Simulation summary

Calculations on InGa2NAs2 [Imm2] with r2SCAN yield a longest distance from N to its first shell of neighbours of 2.242 Å.